Calculated properties

PBE+D3(BJ) predicts that δ-GaSe [P63mc] has a cell volume V of 393.5 Å³ and a number of formula units Z of 8.